[r²SCAN] CuInGeS4 [I-4], neutral germanium vacancy, μ_Ge at the Ge-rich limit: net magnetic moment change Δμ = 0.0 μ_B
[r²SCAN] CaGe4O9 [C2], neutral Ge vacancy, site 4c at 0.22 0.29 0.32, Ge-rich: net magnetic moment change Δμ = 0.0 μ_B
[r²SCAN] SrY2Si3O10 [P-1], neutral yttrium vacancy, under Y-rich conditions, 2i site with fractional coordinates 0.36, 0.75, 0.99: net magnetic moment change Δμ = 1 μ_B
[r2SCAN+U] SrCo2(PO4)2 [P-1], neutral cobalt vacancy, under Co-rich conditions, 2i site with fractional coordinates 0.38, 0.11, 0.41: net magnetic moment change Δμ = 3 μ_B
[r²SCAN] Ba2ZrTiO6 [Fm-3m], neutral titanium vacancy, μ_Ti at the Ti-rich limit: net magnetic moment change Δμ = 0.0 μ_B
[r2SCAN+U] NiTa2O6 (nickel tantalate) [P4_2/mnm], neutral oxygen vacancy, O-rich chemical potentials, position 8j, (x, y, z) = (0.3, 0.3, 0.33): net magnetic moment change Δμ = 0.0 μ_B